* Rh$_2$TiY [P4/mmm]: HSE12s calculated electronic band gap 0.00 eV
* Li4FeW2SbO12 [P1]: r²SCAN+U calculated electronic band gap 2.39 eV